First-principles data

Within r2SCAN+U with the gap of HSE06, with independent particles, inverse spinel NFO in P4₁22 (gap: HSE06) is found to have a thickness for an optical density of 3 at 193 nm of 79 nm, a film's refractive index n at 193 nm of 2.04 and a film's extinction coefficient k at 193 nm of 1.34.